Calculated properties

a dielectric-dependent hybrid + SOC run on LaLuO₃/Ba₀.₅Pb₀.₅ZrO₃ heterostructure grown on Ba₀.₅Pb₀.₅ZrO₃(001) finished: calculated band gap E_g of LaLuO₃ = 6.588 eV, calculated band gap E_g of Ba₀.₅Pb₀.₅ZrO₃ = 4.388 eV
HSE06 + SOC run on Ge/Zn₀.₅Mg₀.₅S₀.₆₂₅Te₀.₃₇₅ heterostructure grown on Ge(110) finished: calculated band gap E_g of Ge = 0.716 eV